{"compound": "CuCd2GaS4", "space_group": "Cm", "method": "r2SCAN meta-GGA", "averaged Cu self-IFC [N/m]": 46, "averaged Cd self-IFC [N/m]": 110, "averaged Ga self-IFC [N/m]": 144, "averaged S self-IFC [N/m]": 137}
{"compound": "SrAgF4", "space_group": "C2/m", "method": "r2SCAN meta-GGA", "averaged Ag self-IFC [N/m]": 217, "averaged Sr self-IFC [N/m]": 127, "averaged F self-IFC [N/m]": 86}
{"compound": "YAsTe", "space_group": "Pnma", "method": "r2SCAN+rVV10", "averaged Y self-IFC [N/m]": 116, "averaged As self-IFC [N/m]": 108, "averaged Te self-IFC [N/m]": 103}
{"compound": "MgC2S2O6F6", "space_group": "R-3", "method": "r2SCAN+rVV10", "averaged Mg self-IFC [N/m]": 168, "averaged C self-IFC [N/m]": 773, "averaged S self-IFC [N/m]": 1281, "averaged O self-IFC [N/m]": 406, "averaged F self-IFC [N/m]": 282}
{"compound": "Li2VF6", "space_group": "P42/mnm", "method": "r2SCAN+U", "averaged Li self-IFC [N/m]": 49, "averaged V self-IFC [N/m]": 561, "averaged F self-IFC [N/m]": 138}
{"compound": "monoclinic HfF4", "method": "r2SCAN meta-GGA", "averaged Hf self-IFC [N/m]": 434, "averaged F self-IFC [N/m]": 144}
{"compound": "MnC12N4H8Se2Cl2", "space_group": "P-1", "method": "r2SCAN+rVV10", "averaged Mn self-IFC [N/m]": 83, "averaged C self-IFC [N/m]": 781, "averaged N self-IFC [N/m]": 449, "averaged H self-IFC [N/m]": 228, "averaged Se self-IFC [N/m]": 305, "averaged Cl self-IFC [N/m]": 58}
{"compound": "C14 ZrAl2", "space_group": "P63/mmc", "method": "r2SCAN meta-GGA", "averaged Zr self-IFC [N/m]": 156, "averaged Al self-IFC [N/m]": 137}